Calculated properties

Q: What does PBEsol+DMFT at 600 K with a fixed double counting give for TcMnOs6 in P-6m2, #187 (double counting: fixed, kelvin: 600)?
A: The magnetic ions' share of the states at the poorer edge of the gap by DMFT, taken as 0 if there is no gap or a wide band sets it is 0.00 %.

Q: What does PBEsol+DMFT at 600 K give for Ca2MnO4 in I4/mmm?
A: The magnetic ions' share of the states at the poorer edge of the gap by DMFT, taken as 0 if there is no gap or a wide band sets it is 62 %.